- NiGe (space group P6/mmm): DFT-r2SCAN mean Bader charge (Ni) -0.14 e, mean Bader charge (Ge) 0.14 e
- PtZnBi (space group F-43m): DFT-r2SCAN mean Bader charge (Pt) -1.08 e, mean Bader charge (Zn) 0.52 e, mean Bader charge (Bi) 0.56 e
- ordered Mg0.5Zn1.5Ag (space group Fmmm): DFT-r2SCAN mean Bader charge (Mg) 1.56 e, mean Bader charge (Ag) -0.52 e, mean Bader charge (Zn) -0.17 e
- Y2PtAg (space group Pmc21): DFT-r2SCAN mean Bader charge (Y) 1.67 e, mean Bader charge (Pt) -2.04 e, mean Bader charge (Ag) -1.30 e
- La2RhPt3P4 (space group P-4m2): DFT-r2SCAN mean Bader charge (La) 1.65 e, mean Bader charge (Rh) -0.29 e, mean Bader charge (Pt) -0.66 e, mean Bader charge (P) -0.26 e
- C5H5BO4 (space group P21/c): r²SCAN+rVV10 mean Bader charge (C) 0.25 e, mean Bader charge (H) 0.34 e, mean Bader charge (B) 2.32 e, mean Bader charge (O) -1.31 e
- Ba2FeSnO6 (space group Fm-3m): r²SCAN+U mean Bader charge (Ba) 1.58 e, mean Bader charge (Fe) 1.98 e, mean Bader charge (Sn) 2.51 e, mean Bader charge (O) -1.28 e
- MgRh2Zn2 (space group P4/mbm): DFT-r2SCAN mean Bader charge (Mg) 1.60 e, mean Bader charge (Rh) -0.91 e, mean Bader charge (Zn) 0.11 e
- RbTl2CuCl5 (space group I422): r²SCAN+U+rVV10 mean Bader charge (Rb) 0.88 e, mean Bader charge (Tl) 0.76 e, mean Bader charge (Cu) 0.94 e, mean Bader charge (Cl) -0.67 e
- SrNiSb (space group P-6m2): r²SCAN+rVV10 mean Bader charge (Sr) 1.40 e, mean Bader charge (Ni) -0.51 e, mean Bader charge (Sb) -0.89 e
- Sr2ScGaTe5 (space group Cmc21): r²SCAN+rVV10 mean Bader charge (Sr) 1.49 e, mean Bader charge (Sc) 1.71 e, mean Bader charge (Ga) 0.67 e, mean Bader charge (Te) -1.07 e
- Sr4Ta2O9 (space group P63/m): DFT-r2SCAN mean Bader charge (Sr) 1.63 e, mean Bader charge (Ta) 2.91 e, mean Bader charge (O) -1.37 e